Simulation summary

r²SCAN gives Sc4Co2Sn5 in P2/m a Sc 3d partial density of states at the Fermi level per eV per Sc atom of 0.42, a Co 3d partial density of states at the Fermi level per eV per Co atom of 0.39, a Sn 5s partial density of states at the Fermi level per eV per Sn atom of 0.042 and a Sn 5p partial density of states at the Fermi level per eV per Sn atom of 0.25. r2SCAN+rVV10 gives AsTeTl5 in P21/m, no. 11 a Tl 6s partial density of states at the Fermi level per eV per Tl atom of 0.027, a Tl 6p partial density of states at the Fermi level per eV per Tl atom of 0.10, an As 4s partial density of states at the Fermi level per eV per As atom of 0.021, an As 4p partial density of states at the Fermi level per eV per As atom of 0.37, a Te 5s partial density of states at the Fermi level per eV per Te atom of 0.016 and a Te 5p partial density of states at the Fermi level per eV per Te atom of 0.086. r²SCAN gives U2OsAl3 intermetallic in P63/mmc, no. 194 a U 6d partial density of states at the Fermi level per eV per U atom of 0.36, a U 5f partial density of states at the Fermi level per eV per U atom of 1.67, an Os 5d partial density of states at the Fermi level per eV per Os atom of 0.27 and an Al 3p partial density of states at the Fermi level per eV per Al atom of 0.14. r2SCAN+rVV10 gives Ag5MnCl12 in C2/m an Ag 4d partial density of states at the Fermi level per eV per Ag atom of 0.26, a Mn 3d partial density of states at the Fermi level per eV per Mn atom of 0.070 and a Cl 3p partial density of states at the Fermi level per eV per Cl atom of 0.16.